First-principles data

1. ZrIr (Pm-3m), (110) surface: r²SCAN electron work function 3.80 eV
2. YCoSn (100) surface (Pnma, No. 62), film thickness 14.4 Å: LDA electron work function 4.52 eV
3. UFe4P12 (Im-3), (310) surface, ending in P over 2 P and 2 P: r²SCAN electron work function 4.68 eV
4. tetragonal ZnRh5Sc2B2 (110) surface (P4/mbm), terminated by a half layer of Zn over ScRh2: r²SCAN electron work function 4.13 eV
5. ScPtGe (Pnma), (100) surface, ending in half a plane of Sc over PtGe: r²SCAN electron work function 2.82 eV
6. La$_{3}$BiS$_{2}$ (11$\bar{2}$0) surface (P$\bar{3}$m1, No. 164), film thickness 8.6 Å: PBEsol electron work function 2.94 eV
7. YNi$_{2}$Ga (10$\bar{1}$0) surface (P6$_{3}$/mmc, No. 194), film thickness 10.6 Å: GAM electron work function 3.42 eV
8. YMg$_{5}$Rh (001) surface (Cmcm, No. 63), Mg-terminated, with Mg and YRh beneath: r²SCAN electron work function 3.28 eV
9. MoMn (110) surface (Fd$\bar{3}$m, No. 227): PBEsol electron work function 4.72 eV
10. In5Bi3 (I4/mcm), (110) surface: r²SCAN+rVV10 electron work function 4.00 eV
11. Pt$_{4}$AgCu$_{5}$, (101) surface slab, approximately 8 Å in thickness, {501}-oriented with respect to the parent tetragonal axes: HSE06 electron work function 4.81 eV
12. Sr$_{2}$Au$_{3}$GaAl$_{4}$ (001) surface (P$\bar{4}$m2, No. 115), terminated by a half layer of Sr, with Al beneath: r²SCAN electron work function 2.68 eV
13. Sr$_{2}$Pt$_{4}$In$_{3}$ (111) surface (Cmce, No. 64): r²SCAN electron work function 3.03 eV
14. Ni$_{3}$Ge, (100) surface slab, ≈9 Å thick, Ni → Cu substitution at the outermost Ni sites: HISS electron work function 4.68 eV
15. Ta$_{8}$Fe (101) surface (I4/mmm, No. 139), terminated by 3 Ta, with Ta$_{2}$Fe beneath: r²SCAN electron work function 3.76 eV
16. AgAl$_{3}$(BO$_{3}$)$_{4}$ (11$\bar{2}$0) surface (R32, No. 155), terminated by 4 O, with 2 Al beneath: r²SCAN electron work function 7.62 eV